Calculations on CuCd₂O₃ (space group Immm) (start: HSE06) with spin-polarised G0W0 from HSE06 (with r²SCAN+U's spin-orbit coupling added) yield a band gap by G0W0 from HSE06 with spin-orbit coupling of 1.51 eV, a splitting of the conduction edge between the spins by G0W0 from HSE06 with spin-orbit coupling of 0.00 eV and a margin from the conduction edge up to the lowest empty d level by G0W0 from HSE06 with spin-orbit coupling of 2.05 eV.